DFT results

Crystal  Symmetry  Method  Remark  Result
orthorhombic V$_6$GaC$_4$  Cmcm, #63  r2SCAN  -  volume of the unit cell 456.3 Å³; number of atoms in the cell 44; volume per atom 10.37 Å³
orthorhombic CuAgSb$_2$Se$_4$  Pmn2$_1$, #31  PBEsol  -  volume of the conventional unit cell 388.0 Å³; number of atoms in the cell 16
orthorhombic CaAgGe$_2$  Pnma, #62  r2SCAN  -  cell volume V 341.4 Å³; number of atoms in the cell 16; volume per atom 21.34 Å³
Ga3SbAs2  P3m1  PBE+D4  -  unit cell volume (6 atoms) 149.7 Å³; volume per atom 24.94 Å³
cubic Ti$_4$GaS$_8$  F$\bar{4}$3m, #216  PET-OMat-S (machine-learned potential)  -  volume of the conventional unit cell (52 atoms) 1006 Å³
rhombohedral HfMo$_8$Ga  R$\bar{3}$m, #166  r2SCAN  -  unit-cell volume (hexagonal axes) 478.5 Å³; number of formula units Z 3
tetragonal In$_2$BP$_2$As  I$\bar{4}$m2, #119  LDA  -  unit-cell volume (12 atoms) 243.0 Å³
trigonal Li$_2$Mn$_2$Al$_2$O$_7$  P$\bar{3}$1c, #163  PBE+U  -  cell volume (Z = 2) 353.3 Å³
AuIn2  Fm-3m  r2SCAN+SOC  -  conventional cell volume 281.3 Å³; number of formula units Z 4; volume per atom 23.44 Å³
tetragonal SrRh$_2$B$_2$N  I4/mmm, #139  TM  -  unit cell volume 149.7 Å³; number of atoms in the cell 12
rhombohedral MgHgS$_2$  R$\bar{3}$m, #166  r2SCAN+D3(BJ)  -  unit cell volume (hexagonal axes) 283.3 Å³; number of atoms in the cell 12
MgCd3Zn3Te7  R3m  r2SCAN  -  conventional cell volume (hexagonal axes, Z = 3) 1349 Å³
tetragonal VNbC$_2$  P4/mmm, #123  PBE  -  volume of the unit cell (Z = 1) 41.07 Å³; volume per atom 10.27 Å³
BaSr2MgP2O  I4mm  HSE06  -  cell volume V 357.2 Å³; number of formula units Z 2
monoclinic Ba$_3$HfO$_4$(O$_2$)  P2/m, #10  r2SCAN  -  cell volume (10 atoms) 173.8 Å³; volume per atom 17.38 Å³
LiBeP  P63/mmc  PBEsol  -  unit cell volume 81.44 Å³; number of atoms in the cell 6
NiB  Cmcm  LDA  -  conventional cell volume (8 atoms) 61.40 Å³
monoclinic CoNi$_3$Ge$_2$Si$_2$  Pm, #6  PBEsol  -  conventional cell volume (8 atoms) 98.89 Å³
YSc2AlN4  C2  PET-MAD-S 1.6 (machine-learned potential)  -  volume of the unit cell (Z = 4) 368.2 Å³
trigonal Cs$_3$KMoWO$_8$  P3m1, #156  HSE06  -  conventional cell volume 317.3 Å³; number of formula units Z 1; volume per atom 22.67 Å³
tetragonal Ti$_4$Se$_5$  I4/m, #87  HSE06  -  unit cell volume 331.2 Å³; number of formula units Z 2; volume per atom 18.40 Å³
monoclinic HgSbP  Cm, #8  rVV10  doubtful: it relaxed to a cell whose proportions differ from the given one's by over 8%  unit-cell volume (Z = 2) 175.6 Å³; volume per atom 29.27 Å³
zinc-blende LuN  -  r2SCAN-L  -  conventional cell volume (Z = 4) 134.6 Å³
trigonal MgCdSe$_2$  P3m1, #156  LDA  -  unit cell volume 107.6 Å³; number of formula units Z 1